Calculated properties

MgYSc2O [P4/mmm] by DFT-PBEsol -> cell volume (5 atoms) 94.82 Å³
RuIr5 [No. 123] by DFT (r2SCAN) -> cell volume (Z = 1) 84.48 Å³